[optB88-vdW] LaYPt2 (space group Amm2): unit-cell volume = 192.7 Å³, number of formula units Z = 2, volume per atom = 24.09 Å³
[HSE06 hybrid DFT] In₃AlSb₄ (space group R3m, rhombohedral): cell volume (hexagonal axes) = 805.8 Å³, number of formula units Z = 3
[r2SCAN meta-GGA] V6MnCo (space group Amm2): unit cell volume = 587.3 Å³, number of formula units Z = 6, volume per atom = 12.24 Å³
[rMS-RPBEl] ordered RbLiCdSe₀.₅S₁.₅ (space group C2, monoclinic): unit cell volume (20 atoms) = 539.7 Å³